Simulation summary

Q: What does r2SCAN+rVV10 give for monoclinic Nd4Al2O9 (space group P2_1/c, No. 14) (remark: 4f moments left out)?
A: The net moment is 0.00 μB/atom.

Q: What does r2SCAN meta-GGA give for orthorhombic Sm2Ni3Si5 (space group Ibam, No. 72)?
A: The volume is 15.3 Å³/atom.

Q: What does r2SCAN+D3(BJ) give for triclinic BiSb3P4O4 (space group P1, No. 1)?
A: The energy of formation is -0.83 eV/atom.

Task: estimate the r2SCAN meta-GGA result for an orthorhombic AuSn(001) slab (space group Pnma, No. 62) (top layer AuSn, then AuSn).
Answer: tensile surface stress averaged over directions 0.9 N/m

Q: What does rev-vdW-DF2 give for cubic Cs2AgBiBr6 (space group Fm-3m, No. 225)?
A: The bulk modulus is 26 GPa.
When it is measured, the bulk modulus is 27.3 GPa.

Task: estimate the r2SCAN+rVV10 result for monoclinic YAuGeTe3 (space group P2_1/m, No. 11).
Answer: field gradient Vzz (Y) 2.15 ×10²¹ V/m², field gradient's asymmetry (Y) 0.94, field gradient Vzz (Ge) -3.89 ×10²¹ V/m², field gradient's asymmetry (Ge) 0.02, quadrupole coupling size (Ge) 18.4 MHz and highest NQR line (Ge) 3.07 MHz

Q: What does r2SCAN meta-GGA give for rhombohedral MgAl10O16 (space group R3m, No. 160)?
A: The mean on site force constant (Mg) is 242 N/m, the mean on site force constant (Al) is 367 N/m and the mean on site force constant (O) is 298 N/m.

Task: estimate the r2SCAN meta-GGA result for hexagonal Sc4CuC2Bi (space group P-6m2, No. 187).
Answer: absorption of a small sphere in water (400 to 700 nm) 15 μm²/μm³ and absorption of a small sphere in water (700 to 1350 nm) 7.4 μm²/μm³

Q: What does r2SCAN+rVV10 give for Fm-3m Au(111) on C2/c Bi2Se3O10(110) (remark: this method failed a lab check: work of separation)?
A: The work of separation is 0.382 J/m².

Q: What does HSE06 + SOC give for holes in BaPdTe (space group I41md)?
A: The highest power factor over relaxation time (600 K) is 48 ×10¹⁰ W/(m K² s) and the highest power factor over relaxation time (900 K) is 71 ×10¹⁰ W/(m K² s).

Task: estimate the r2SCAN+rVV10 result for orthorhombic RbCeCdTe3 (space group Cmcm, No. 63).
Answer: mean electron mass 21.00 m_e

Task: estimate the r2SCAN+rVV10 result for InGaZrOx glass (In:Ga:Zr = 44:30:26) (remark: a learned potential made the glass).
Answer: mean Born charge (Ga) 3.02 e, mean Born charge (In) 3.34 e, mean Born charge (O) -2.24 e and mean Born charge (Zr) 4.91 e